DFT results

Q: What does HSE06 hybrid DFT give for potassium hexachlororhenate (No. 123)?
A: The largest atom-resolved magnetic moment is 1.98 μB, the magnetization is 0.14 T and the energy change from FM to the most stable non-FM ordering is 22 meV per magnetic atom.
In the lab, K2ReCl6 (Fm-3m) shows an ordered moment of 2.7 μB (for Re, neutron diffraction).

Task: estimate the r2SCAN meta-GGA result for Laves phase CsBi₂ (No. 227).
Answer: mass density 7.81 g/cm3, E_coh per atom 2.10 eV per atom and density of states at the Fermi energy 0.44 per eV per atom

Task: estimate the PBEsol, from the Fermi surface result for Ca₃Pt₂AuAs₃ (No. 187).
Answer: average Drude plasma frequency 4.15 eV

Q: What does r2SCAN+rVV10 give for K2CaRuH6 (Fm-3m)?
A: The formation energy is -0.39 eV per atom.

Q: What does DFT (PBE) give for BaCu4S3 (Cmcm)?
A: The mass density is 5.53 g/cm3, the decomposition energy (negative if stable) is -3 meV per atom, the E_coh per atom is 3.80 eV per atom and the density of states at the Fermi energy is 0.01 per eV per atom.

Q: What does DFT-LDA give for Be₅Pt (No. 216)?
A: The volume is 8.5 Å³ per atom.

Task: estimate the DFT (PBE) result for MnCuP (P-62m).
Answer: mass density 6.44 g/cm3, decomposition energy (negative if stable) 224 meV per atom, E_coh per atom 3.83 eV per atom and density of states at the Fermi energy 0.41 per eV per atom

Task: estimate the HSE06 hybrid DFT result for KMgHF₂ (No. 99).
Answer: theoretical E_g^dir 5.71 eV

Q: What does DFT (PBE) give for a film of TiN 6 nm thick with scandium segregated at its Σ5(210) grain boundaries?
A: The Cu solution energy is 0.832 eV, the E_m(Cu) is 0.978 eV and the GB energy is 1.63 J/m².

Q: What does r2SCAN meta-GGA give for RbBiClF₆ (No. 8)?
A: The formation energy is -2.12 eV per atom.

Task: estimate the PET-OMAD-S+D3(BJ) (machine-learned potential) result for zinc-blende AlAs (F-43m).
Answer: formation energy -0.36 eV per atom
Measurements on it find a formation enthalpy of -120 kJ/mol.

Q: What does r2SCAN meta-GGA give for cubic lutetium pyrogermanate?
A: The mass density is 8.53 g/cm3, the decomposition energy (negative if stable) is -41 meV per atom and the E_coh per atom is 6.14 eV per atom.

Q: What does r2SCAN+U give for KFeO2 (R-3m)?
A: The total magnetic moment per atom is 0.00 μB per atom.

Q: What does r2SCAN meta-GGA give for NpAu2Si2 (I4/mmm)?
A: The mass density is 12.13 g/cm3, the decomposition energy (negative if stable) is -71 meV per atom, the E_coh per atom is 4.63 eV per atom and the density of states at the Fermi energy is 0.26 per eV per atom.

Task: estimate the HSE06 hybrid DFT result for CsMgVO₄ (No. 216).
Answer: theoretical E_g^dir 5.51 eV

Task: estimate the HSE06 hybrid DFT result for Fe₂Ga₂S₅ (No. 164).
Answer: theoretical energy gap 1.87 eV